Calculated properties

Within PBEsol+DMFT, neutral Fᵢ in Rb₂PdF₅ in P4/mmm (periodic cell with 32 atoms) is found to have a largest lasting moment of a d shell in the paramagnet of 0.365 μB and a largest instantaneous moment of a d shell of 1.123 μB. N on O's site in HgCdO2 in C2/m was studied in r²SCAN with HSE06 band edges (remark: The perfect crystal gains by a distortion that a defect or a carrier set off in another calculation, so it is probably unstable at 0 K, and these numbers are for the undistorted form), where its transition level above valence band (0/-1) equals 1.62 eV and its transition level below conduction band (0/-1) equals 0.31 eV. BaAg₂SnSe₂S₂ in C2 was studied in r²SCAN+rVV10 and r²SCAN, where its strongest infrared line equals 344 cm-1, its strongest infrared line's intensity equals 300 km/mol, its total infrared intensity equals 1570 km/mol and its highest polar longitudinal frequency equals 361 cm-1. Within r2SCAN meta-GGA, NbV₃Ni₈ in Immm (+0.5% equibiaxial strain in (001)) is found to have a longest distance from Nb to its first shell of neighbours of 2.610 Å and a strain normal to the (001) plane of -0.321 %. Within r2SCAN meta-GGA, Si(O) in a-O₀.₆Al₀.₄ (site average at E_F = E_v, reservoirs: elemental Si and molecular O₂) (remark: the same calculation in HSE06 failed its lab check; a learned potential made the glass) is found to have a formation energy (charge +2) of 3.38 eV, a formation energy (charge +1) of 6.23 eV, a formation energy (charge 0) of 8.98 eV, a formation energy (charge -1) of 13.14 eV and a formation energy (charge -2) of 16.81 eV. Within GGA-PBEsol, Rb₂Si₂O₅ in C2/c is found to have a net moment of 0.00 μB per atom. Y₂CuAuO₄ in P6̄m2 was studied in r²SCAN shifted to the HSE06 gap, where its refractive index at long wavelengths equals 2.15, its electronic permittivity equals 4.61, its refractive index at 589 nm equals 2.24, its birefringence at long wavelengths equals 0.131, its birefringence at 589 nm equals 0.180 and its Abbe number equals 16. Sr₂AgSi in P2₁/m was studied in r2SCAN meta-GGA, where its nearest neighbours (Ag–Si) equals 2.67 Å and its nearest neighbours (Sr–Ag) equals 3.15 Å. BaTi₄O₆ in Pmm2 was studied in HSE06 hybrid DFT, where its calculated band gap equals 0.30 eV. VMn₄B₃ in I4/mcm was studied in r2SCAN meta-GGA, where its energy of formation equals -0.37 eV per atom. Within r²SCAN with spin–orbit coupling, valence-band holes in rhombohedral Bi₂Se₃ in R3̄m (remark: The undoped crystal's own electrons and holes change the coefficient by 10 μV/K or more up to 10¹⁸ per cm³ at 300 K, up to 10¹⁹ at 600 K and up to 10²⁰ at 900 K, and the second set's often at heavier doping and lower temperature too. Those values, of which some even have their sign reversed, hang on the gap, and on giving electrons and holes the same relaxation time. r2SCAN usually makes a gap too narrow. HSE06 gives these bands a gap of 0.09 eV) is found to have a Seebeck coefficient at 600 K (doping 1e+19 per cm³) of 161 μV/K, a Seebeck coefficient at 600 K (doping 1e+20 per cm³) of 232 μV/K and a Seebeck coefficient at 600 K (doping 1e+21 per cm³) of 98 μV/K. Within r2SCAN meta-GGA, MgInAs in P2₁/m is found to have a bulk modulus of 39 GPa. Sc₂MgGa₃ in Fmmm was studied in r2SCAN meta-GGA, where its nearest neighbours (Ga–Ga) equals 2.52 Å, its nearest neighbours (Mg–Ga) equals 2.59 Å, its nearest neighbours (Sc–Ga) equals 2.98 Å and its nearest neighbours (Sc–Mg) equals 3.03 Å. Within r2SCAN meta-GGA, cubic BaSi₂ ((001) biaxial strain, ε_∥ = +2.4%, ε_⊥ = 0) is found to have a lowest optical phonon at the zone centre (negative if imaginary) of 52.93 cm⁻¹. LaW4O12 in Im-3m was studied in r²SCAN+U, where its states at the Fermi level equals 0.20 per eV per atom. Within r²SCAN+rVV10, the Sn(100)/YCo₅(101̄0) interface, fit 2 is found to have a work of separation of 2.60 J/m², a shortest distance across of 2.63 Å and a contact potential of -0.751 eV. Fm-3m Cu(100) on Cmc21 WP2(010) was studied in r²SCAN+rVV10, where its work of separation equals 2.31 J/m², its shortest distance across equals 2.21 Å and its contact potential equals -0.422 eV. Within r2SCAN meta-GGA, CaSn₂Se₃ in Immm (+0.75% [001]/[010] shear strain) (remark: doubtful: the cell may not be fully relaxed) is found to have a calculated smallest direct gap of 0.837 eV. Within GGA-PBEsol, Ni₄In₇Sn in P4̄3m is found to have a shear modulus (Hill average) of 38.31 GPa, a Young's modulus (Hill average) of 101.1 GPa, a highest zone-centre vibration of the computed cell of 198.4 cm⁻¹, a Poisson's ratio (Hill average) of 0.319, a longitudinal speed of sound in a polycrystal of 4.162 km/s and a transverse speed of sound in a polycrystal of 2.145 km/s. Within r2SCAN meta-GGA, Mn2Ge in P63/mmc (at 300 K) is found to have a frequency below which heat is carried (50%) of 100 cm-1 and a frequency below which heat is carried (90%) of 194 cm-1. Within r²SCAN+rVV10, La₅Fe₂B₆ in R3̄m is found to have a volume of 17.0 Å³ per atom. InBr₂I in P6₃/mmc was studied in r2SCAN meta-GGA (remark: doubtful: it relaxed to a cell whose proportions differ from the given one's by over 8%), where its mean electron mass equals 0.64 electron masses. Within r2SCAN meta-GGA, Sc₄Ta₂Ge₃C₃ in C2/c is found to have a mean Bader charge (Sc) of 1.62 e, a mean Bader charge (Ta) of 1.54 e, a mean Bader charge (Ge) of -1.09 e and a mean Bader charge (C) of -2.09 e. VGe in P2₁3 was studied in r2SCAN meta-GGA, where its nearest neighbours (V–Ge) equals 2.45 Å.